DFT results

| crystal | space group | functional | result |
|---|---|---|---|
| zinc tin phosphide | Pmc21 | HSE06 | cell volume 182.1 Å³; number of formula units Z 2; volume per atom 22.76 Å³ |
| AgAsSe2 | R-3m | HSE06 | cell volume (hexagonal axes, Z = 3) 257.8 Å³ |
| KBiO2 (potassium bismuth oxide) | C2/c | r²SCAN+rVV10 | cell volume (Z = 4) 294.7 Å³; volume per atom 18.42 Å³ |
| intermetallic CaYAu2Li2 | Cm | PBEsol | cell volume 246.8 Å³; number of atoms in the cell 12 |
| Ir2AgRh3Ni2Al8 | Amm2 | MACE-MPA-0 (machine-learned potential) | cell volume 433.2 Å³; number of formula units Z 2 |
| A-type Y2O3 | P-3m1 | CHGNet 0.3.0 (machine-learned potential) | cell volume (5 atoms) 69.43 Å³ |
| Mg2Mn6Pt4Si | Fd-3m | PBE | cell volume 1837 Å³; number of atoms in the cell 104 |
| intermetallic CuAuSn | I4/mmm | r²SCAN+SOC | cell volume (Z = 4) 215.7 Å³; volume per atom 17.97 Å³ |
| Ca8BiMo15O32 (calcium bismuth molybdenum oxide) | C2/m | r²SCAN+U | cell volume 1467 Å³; number of atoms in the cell 112 |
| Ca2Ni3O6 (calcium nickel oxide) | C2/m | r²SCAN+U | cell volume (Z = 2) 243.5 Å³ |
| ScBr2I | P63/mmc | r2SCAN | cell volume (8 atoms) 262.8 Å³ |
| GdTa4C5 (gadolinium tantalum carbide) | I4/m | r2SCAN | cell volume (20 atoms) 238.2 Å³ |